KCrS2 (R-3m) by DFT (r2SCAN) → F_vib(50 K) 40 meV per atom, F_vib(100 K) 37 meV per atom, F_vib(200 K) 24 meV per atom, F_vib(298 K) 0.0 meV per atom, F_vib(600 K) -114 meV per atom, F_vib(1000 K) -324 meV per atom
tetragonal SrAl4Sb2O12 (I4/m), at 600 K by DFT (r2SCAN) → lattice thermal conductivity along the a axis within a single 100 nm grain 2.4 W m-1 K-1, b-axis κph within one 100 nm crystallite 2.4 W m-1 K-1, lattice contribution to the thermal conductivity along c within one grain of size 100 nm 3.3 W m-1 K-1
L21 Pd2MnAl by DFT (r2SCAN) → plasma frequency anisotropy ωp,mid/ωp,max along the principal axes 1, solar-weighted absorptance of a planar surface 32 %, visible light transmission (VLT) at 10 nm film thickness 46 %, localised surface plasmon Q factor (−ε1/ε2) for 633 nm light 0.77, spectral reflectance at 633 nm 58 %, 633 nm reflectivity contrast between light polarizations 0 points
tetragonal MgZr2Co2 (P4/mbm) by DFT (r2SCAN) (remark: With all its spins parallel, the crystal lies 36 meV per spin above this order in r2SCAN, which is far more than in the model. So its spins don't follow the model, and none of these values can be relied on) → average cobalt spin moment with its induced spin polarisation included 1.32 μ_B
Ni4CuAl5 (P4/mmm) by DFT (r2SCAN) → plasma frequency 6.37 eV, Fermi velocity vF (rms) 7.50 ×10⁵ m/s, electrical resistivity times electron MFP 9.36 ×10⁻¹⁶ Ω m², minimum unscreened plasma frequency 5.76 eV, largest principal plasma frequency 6.66 eV, ρλ along the most favorable axis 8.55 ×10⁻¹⁶ Ω m²
rhombohedral Cs2K2BeAs2 (R-3m) by HISS → electron effective mass m* 0.29 m_e
cubic UNi2In (Fm-3m) by DFT-PBEsol → unit-cell parameter a 6.380 Å, crystallographic density Dx 12.03 g/cm^3, mean nearest-neighbour distance 2.763 Å
tetragonal Cu3MnSe4 (I-42m) by DFT (r2SCAN) → magnetization 0.15 T, spin polarization ratio at the Fermi level 26 %
tetragonal La2Rh4ZnGa3 (P-4m2) by DFT (r2SCAN) → ε2^inter(3 eV) 13, ε2^inter(5 eV) 5.4
Cu3Au-type Pt3Sn, +1% biaxial strain in the (111) plane, other dimensions held by vdW-DF-C09 → lowest zone-centre optic mode frequency (negative when imaginary) 83.94 cm^-1
tetragonal Zr6In2C (P4/mmm) by DFT (r2SCAN) → logarithmic derivative of the magnetic moment with respect to volume 7.34, bulk modulus (K) 111 GPa
tetragonal CeAsO4 (I4_1/amd) by r2SCAN+U → magnetization M 0.00 μ_B/atom